Formula; Symmetry; Theory; Cell volume (8 atoms) [Å³]; Volume per atom [Å³]
MnP-type NiSi; Pnma; DFT (LDA); 91.68; 11.46